Crystal & Symmetry & Functional & Result \\
\hline
antiperovskite Pr$_{3}$InN & - & r²SCAN+rVV10 & Drude plasma energy ħΩ_p 3.19 eV; RMS Fermi velocity 5.37 ×10⁵ m/s; interconnect figure of merit ρλ 25.8 ×10⁻¹⁶ Ω m² \\
monoclinic Ba$_{5}$GaI$_{5}$ & #12 & r²SCAN+rVV10 & Drude plasma energy ħΩ_p 0.62 eV; RMS Fermi velocity 1.91 ×10⁵ m/s; interconnect figure of merit ρλ 271 ×10⁻¹⁶ Ω m²; lowest plasma frequency ω$_{p}$ 0.56 eV; ħω_p (max) 0.67 eV; ρλ along the most favorable axis 229 ×10⁻¹⁶ Ω m² \\
orthorhombic MgCu$_{5}$Au$_{7}$ & #44 & r2SCAN meta-GGA & Drude plasma energy ħΩ_p 6.16 eV; RMS Fermi velocity 9.00 ×10⁵ m/s; interconnect figure of merit ρλ 12.7 ×10⁻¹⁶ Ω m²; lowest plasma frequency ω$_{p}$ 6.09 eV; ħω_p (max) 6.28 eV; ρλ along the most favorable axis 12.3 ×10⁻¹⁶ Ω m² \\
Y2HfZrAs4 & P2/m & r2SCAN meta-GGA & Drude plasma energy ħΩ_p 4.58 eV; RMS Fermi velocity 6.53 ×10⁵ m/s; interconnect figure of merit ρλ 16.3 ×10⁻¹⁶ Ω m²; lowest plasma frequency ω$_{p}$ 4.38 eV; ħω_p (max) 4.73 eV; ρλ along the most favorable axis 15.4 ×10⁻¹⁶ Ω m² \\
rhombohedral Sc$_{4}$Pd$_{2}$PtAu & #166 & r2SCAN meta-GGA & Drude plasma energy ħΩ_p 5.13 eV; RMS Fermi velocity 5.86 ×10⁵ m/s; interconnect figure of merit ρλ 11.6 ×10⁻¹⁶ Ω m²; lowest plasma frequency ω$_{p}$ 5.10 eV; ħω_p (max) 5.15 eV; ρλ along the most favorable axis 11.5 ×10⁻¹⁶ Ω m² \\
hexagonal CrIr$_{5}$ & #189 & r2SCAN meta-GGA & Drude plasma energy ħΩ_p 4.38 eV; RMS Fermi velocity 3.48 ×10⁵ m/s; interconnect figure of merit ρλ 10.1 ×10⁻¹⁶ Ω m²; lowest plasma frequency ω$_{p}$ 3.98 eV; ħω_p (max) 5.08 eV; ρλ along the most favorable axis 6.84 ×10⁻¹⁶ Ω m² \\
CaScAl4 & F-43m & r2SCAN meta-GGA & Drude plasma energy ħΩ_p 4.49 eV; RMS Fermi velocity 5.24 ×10⁵ m/s; interconnect figure of merit ρλ 13.8 ×10⁻¹⁶ Ω m² \\
monoclinic LaNiAu & #12 & r2SCAN meta-GGA & Drude plasma energy ħΩ_p 3.22 eV; RMS Fermi velocity 3.65 ×10⁵ m/s; interconnect figure of merit ρλ 18.9 ×10⁻¹⁶ Ω m²; lowest plasma frequency ω$_{p}$ 3.09 eV; ħω_p (max) 3.43 eV; ρλ along the most favorable axis 17.4 ×10⁻¹⁶ Ω m² \\
tetragonal V$_{5}$Pt$_{4}$Ga & #123 & r2SCAN meta-GGA & Drude plasma energy ħΩ_p 3.22 eV; RMS Fermi velocity 3.12 ×10⁵ m/s; interconnect figure of merit ρλ 16.1 ×10⁻¹⁶ Ω m²; lowest plasma frequency ω$_{p}$ 1.95 eV; ħω_p (max) 3.69 eV; ρλ along the most favorable axis 12.3 ×10⁻¹⁶ Ω m² \\
tetragonal BaCaMg & #129 & r2SCAN meta-GGA & Drude plasma energy ħΩ_p 2.70 eV; RMS Fermi velocity 3.91 ×10⁵ m/s; interconnect figure of merit ρλ 28.1 ×10⁻¹⁶ Ω m²; lowest plasma frequency ω$_{p}$ 1.79 eV; ħω_p (max) 3.06 eV; ρλ along the most favorable axis 22.1 ×10⁻¹⁶ Ω m² \\
Ta4SnGeC2 & P-6m2 & r2SCAN meta-GGA & Drude plasma energy ħΩ_p 4.77 eV; RMS Fermi velocity 6.33 ×10⁵ m/s; interconnect figure of merit ρλ 15.7 ×10⁻¹⁶ Ω m²; lowest plasma frequency ω$_{p}$ 3.81 eV; ħω_p (max) 5.19 eV; ρλ along the most favorable axis 13.3 ×10⁻¹⁶ Ω m² \\
monoclinic Ba$_{3}$In$_{8}$Al$_{3}$ & #12 & r2SCAN meta-GGA & Drude plasma energy ħΩ_p 3.74 eV; RMS Fermi velocity 6.34 ×10⁵ m/s; interconnect figure of merit ρλ 23.9 ×10⁻¹⁶ Ω m²; lowest plasma frequency ω$_{p}$ 3.00 eV; ħω_p (max) 4.26 eV; ρλ along the most favorable axis 20.8 ×10⁻¹⁶ Ω m² \\
monoclinic V$_{8}$Ga$_{3}$ & #12 & r2SCAN meta-GGA & Drude plasma energy ħΩ_p 1.78 eV; RMS Fermi velocity 1.56 ×10⁵ m/s; interconnect figure of merit ρλ 27.2 ×10⁻¹⁶ Ω m²; lowest plasma frequency ω$_{p}$ 1.11 eV; ħω_p (max) 2.38 eV; ρλ along the most favorable axis 16.6 ×10⁻¹⁶ Ω m² \\
tetragonal Pd$_{2}$AlSn & #123 & r2SCAN meta-GGA & Drude plasma energy ħΩ_p 6.28 eV; RMS Fermi velocity 10.0 ×10⁵ m/s; interconnect figure of merit ρλ 12.9 ×10⁻¹⁶ Ω m²; lowest plasma frequency ω$_{p}$ 4.86 eV; ħω_p (max) 6.89 eV; ρλ along the most favorable axis 10.8 ×10⁻¹⁶ Ω m² \\
ScNbCo & C2/m & r2SCAN meta-GGA & Drude plasma energy ħΩ_p 2.36 eV; RMS Fermi velocity 2.20 ×10⁵ m/s; interconnect figure of merit ρλ 20.9 ×10⁻¹⁶ Ω m²; lowest plasma frequency ω$_{p}$ 2.00 eV; ħω_p (max) 2.61 eV; ρλ along the most favorable axis 17.8 ×10⁻¹⁶ Ω m² \\
tetragonal Ca$_{5}$Cu$_{2}$In & #140 & r2SCAN meta-GGA & Drude plasma energy ħΩ_p 2.30 eV; RMS Fermi velocity 3.24 ×10⁵ m/s; interconnect figure of merit ρλ 32.6 ×10⁻¹⁶ Ω m²; lowest plasma frequency ω$_{p}$ 2.27 eV; ħω_p (max) 2.34 eV; ρλ along the most favorable axis 32.1 ×10⁻¹⁶ Ω m² \\